First-principles data

1. HfZrPd4Zn2 [P4/mmm]: r2SCAN wavelength (dip in reflectance) 580 nm, reflectance (dip in reflectance) 33 %
2. Hf2Pd2Ag2InAl [P-4m2, no. 115]: r2SCAN wavelength (dip in reflectance) 500 nm, reflectance (dip in reflectance) 36 %
3. La3RhAu [Cmcm]: r2SCAN wavelength (dip in reflectance) 450 nm, reflectance (dip in reflectance) 40 %
4. epsilon-nickel nitride: r2SCAN wavelength (dip in reflectance) 440 nm, reflectance (dip in reflectance) 46 %